Task: estimate the r2SCAN result for Ba2YCu2CoO7 (space group Pmmm, #47).
Answer: cell volume V (13 atoms) 173.7 Å³

Q: What does r2SCAN give for MgBeSe2 (space group I-42d, #122)?
A: The cell volume V (Z = 4) is 341.3 Å³.

Q: What does PBEsol give for thortveitite-type indium digermanate (space group C2/m, #12)?
A: The cell volume V (Z = 2) is 286.4 Å³.

Q: What does r2SCAN+rVV10 give for C4H4O2 (space group P-1, #2)?
A: The cell volume V is 191.6 Å³ and the number of formula units Z is 2.